When Ca₂Pt₆GeP (Pmmn, no. 59) is calculated with r2SCAN meta-GGA, the ⟨V_Bader⟩(Ca) is 13.3 Å^3, the ⟨V_Bader⟩(Pt) is 22.6 Å^3, the ⟨V_Bader⟩(Ge) is 14.8 Å^3 and the ⟨V_Bader⟩(P) is 13.0 Å^3.